Simulation summary

Crystal, Space group, Theory, Result
La5Y3S8, R-3m, r²SCAN, average Bader charge of La 1.52 e; average Bader charge of Y 1.81 e; average Bader charge of S -1.63 e
triclinic Ga2Pd13, P-1, r²SCAN, average Bader charge of Pd -0.11 e; average Bader charge of Ga 0.74 e
monoclinic UTm2Cs2S6, C2/m, r²SCAN+rVV10, average Bader charge of Cs 0.82 e; average Bader charge of Tm 1.98 e; average Bader charge of U 2.14 e; average Bader charge of S -1.29 e
Mn3WO6, R-3, r²SCAN+U, average Bader charge of Mn 1.57 e; average Bader charge of W 3.20 e; average Bader charge of O -1.32 e
orthorhombic Zn2RhBa, Cmcm, r²SCAN, average Bader charge of Ba 1.16 e; average Bader charge of Rh -1.04 e; average Bader charge of Zn -0.06 e
orthorhombic MoPaCsO6, Imma, r²SCAN, average Bader charge of Cs 0.92 e; average Bader charge of Pa 3.01 e; average Bader charge of Mo 2.94 e; average Bader charge of O -1.14 e
Co(C4H6N8)(N3)2, P-1, r²SCAN+rVV10, average Bader charge of Co 1.37 e; average Bader charge of C 0.72 e; average Bader charge of N -0.37 e; average Bader charge of H 0.16 e
rhombohedral Ag2CoRb3H9, R-3m, r²SCAN, average Bader charge of Rb 0.80 e; average Bader charge of Co 0.47 e; average Bader charge of Ag 0.24 e; average Bader charge of H -0.37 e
tetragonal AgPtPdFe, P4mm, r²SCAN, average Bader charge of Fe 0.86 e; average Bader charge of Pd -0.40 e; average Bader charge of Pt -0.60 e; average Bader charge of Ag 0.13 e
RhAl2, Fd-3m, r²SCAN, average Bader charge of Rh -3.56 e; average Bader charge of Al 1.78 e
cubic Co4Mn3Ti, Im-3m, r²SCAN, average Bader charge of Ti 1.37 e; average Bader charge of Mn 0.41 e; average Bader charge of Co -0.65 e
tetragonal VTaSi, P4/nmm, r²SCAN, average Bader charge of Ta 0.91 e; average Bader charge of V 0.63 e; average Bader charge of Si -1.54 e
KFePuS3, P21/m, r²SCAN+rVV10, average Bader charge of K 0.83 e; average Bader charge of Fe 0.90 e; average Bader charge of Pu 1.82 e; average Bader charge of S -1.18 e